formula	space group	case	functional	result
CsK<sub>2</sub>GaSb<sub>2</sub>	No. 72	121Sb nuclear gamma resonance (NGR) spectrum	r²SCAN+rVV10	Sb isomer shift δ (vs. InSb) 0.47 mm/s; antimony nuclear quadrupole coupling e²Qq 10.02 mm/s; electric field gradient (EFG) V<sub>zz</sub> at antimony nuclei -22.9 ×10²¹ V/m²; Sb-site field-gradient asymmetry parameter 0.64
Pd<sub>5</sub>AlSb	No. 123	121Sb nuclear gamma resonance (NGR) spectrum	r2SCAN	Sb isomer shift δ (vs. InSb) 1.84 mm/s; antimony nuclear quadrupole coupling e²Qq 3.15 mm/s; electric field gradient (EFG) V<sub>zz</sub> at antimony nuclei -7.18 ×10²¹ V/m²; Sb-site field-gradient asymmetry parameter 0.00
Y<sub>6</sub>RuSb<sub>2</sub>	No. 189	121Sb nuclear gamma resonance (NGR) spectrum	r²SCAN+rVV10	Sb isomer shift δ (vs. InSb) 1.73 mm/s
Rb2SnSb2Se6	P-3	121Sb Mössbauer spectrum	r²SCAN+rVV10	Sb isomer shift δ (vs. InSb) -3.75 mm/s; antimony nuclear quadrupole coupling e²Qq 10.77 mm/s; electric field gradient (EFG) V<sub>zz</sub> at antimony nuclei -24.6 ×10²¹ V/m²; Sb-site field-gradient asymmetry parameter 0.00
CaAgSb	P63/mmc	121Sb Mössbauer spectrum	r²SCAN+rVV10	Sb isomer shift δ (vs. InSb) 1.81 mm/s; antimony nuclear quadrupole coupling e²Qq 5.45 mm/s; electric field gradient (EFG) V<sub>zz</sub> at antimony nuclei -12.4 ×10²¹ V/m²; Sb-site field-gradient asymmetry parameter 0.00
Ba<sub>2</sub>SbS<sub>3</sub>	No. 71	121Sb nuclear gamma resonance (NGR) spectrum	r²SCAN+rVV10	Sb isomer shift δ (vs. InSb) -5.59 mm/s; antimony nuclear quadrupole coupling e²Qq 12.29 mm/s; electric field gradient (EFG) V<sub>zz</sub> at antimony nuclei -28.0 ×10²¹ V/m²; Sb-site field-gradient asymmetry parameter 0.33
BaNi<sub>4</sub>Sb<sub>12</sub>	No. 204	121Sb nuclear gamma resonance (NGR) spectrum	r2SCAN	Sb isomer shift δ (vs. InSb) -1.62 mm/s; antimony nuclear quadrupole coupling e²Qq 3.86 mm/s; electric field gradient (EFG) V<sub>zz</sub> at antimony nuclei -8.81 ×10²¹ V/m²; Sb-site field-gradient asymmetry parameter 0.48
TlSr<sub>2</sub>SbO<sub>6</sub>	No. 14	121Sb nuclear gamma resonance (NGR) spectrum	r2SCAN	Sb isomer shift δ (vs. InSb) 7.80 mm/s; antimony nuclear quadrupole coupling e²Qq -0.44 mm/s; electric field gradient (EFG) V<sub>zz</sub> at antimony nuclei 1.00 ×10²¹ V/m²; Sb-site field-gradient asymmetry parameter 0.40
CuCrSbO6	P42nm	121Sb Mössbauer spectrum	r2SCAN	Sb isomer shift δ (vs. InSb) 7.96 mm/s; antimony nuclear quadrupole coupling e²Qq -2.17 mm/s; electric field gradient (EFG) V<sub>zz</sub> at antimony nuclei 4.94 ×10²¹ V/m²; Sb-site field-gradient asymmetry parameter 0.09
RhSb2O6	P42/mnm	121Sb Mössbauer spectrum	r2SCAN	Sb isomer shift δ (vs. InSb) 2.95 mm/s; antimony nuclear quadrupole coupling e²Qq 2.96 mm/s; electric field gradient (EFG) V<sub>zz</sub> at antimony nuclei -6.75 ×10²¹ V/m²; Sb-site field-gradient asymmetry parameter 0.38
SrMoSbO<sub>6</sub>	No. 163	121Sb nuclear gamma resonance (NGR) spectrum	r2SCAN	Sb isomer shift δ (vs. InSb) 6.99 mm/s; antimony nuclear quadrupole coupling e²Qq -1.03 mm/s; electric field gradient (EFG) V<sub>zz</sub> at antimony nuclei 2.34 ×10²¹ V/m²; Sb-site field-gradient asymmetry parameter 0.08
magnesium hexafluoroantimonate (MgSb<sub>2</sub>F<sub>12</sub>)	No. 5	121Sb nuclear gamma resonance (NGR) spectrum	r²SCAN+rVV10	Sb isomer shift δ (vs. InSb) 9.85 mm/s; antimony nuclear quadrupole coupling e²Qq -2.58 mm/s; electric field gradient (EFG) V<sub>zz</sub> at antimony nuclei 5.88 ×10²¹ V/m²; Sb-site field-gradient asymmetry parameter 0.22
LuCd2SbO6	R3	121Sb Mössbauer spectrum	r2SCAN	Sb isomer shift δ (vs. InSb) 8.18 mm/s; antimony nuclear quadrupole coupling e²Qq -0.11 mm/s; electric field gradient (EFG) V<sub>zz</sub> at antimony nuclei 0.26 ×10²¹ V/m²; Sb-site field-gradient asymmetry parameter 0.00
Pd<sub>8</sub>Al<sub>2</sub>Sb	No. 44	121Sb nuclear gamma resonance (NGR) spectrum	r2SCAN	Sb isomer shift δ (vs. InSb) 1.82 mm/s; antimony nuclear quadrupole coupling e²Qq 0.18 mm/s
Ba<sub>2</sub>BiSbO<sub>6</sub>	No. 201	121Sb nuclear gamma resonance (NGR) spectrum	r2SCAN	Sb isomer shift δ (vs. InSb) 7.53 mm/s; antimony nuclear quadrupole coupling e²Qq -0.01 mm/s; electric field gradient (EFG) V<sub>zz</sub> at antimony nuclei 0.02 ×10²¹ V/m²; Sb-site field-gradient asymmetry parameter 0.00
Ti<sub>6</sub>Sb<sub>2</sub>S	No. 189	121Sb nuclear gamma resonance (NGR) spectrum	r2SCAN	Sb isomer shift δ (vs. InSb) 2.14 mm/s; antimony nuclear quadrupole coupling e²Qq -1.85 mm/s; electric field gradient (EFG) V<sub>zz</sub> at antimony nuclei 4.22 ×10²¹ V/m²; Sb-site field-gradient asymmetry parameter 0.00
HfFe4Sb	F-43m	121Sb Mössbauer spectrum	r2SCAN	Sb isomer shift δ (vs. InSb) 2.50 mm/s; antimony nuclear quadrupole coupling e²Qq 0.00 mm/s